DFT results

rhodium iridium oxide RhIr$_3$O$_8$ in Cmmm, orthorhombic, +2.25% [001]/[010] shear strain; DFT (PBEsol); calculated bandgap: 0.00 eV